Cs3PuF7 [Cm]
functional: DFT-r2SCAN
ΔEf: -3.45 eV per atom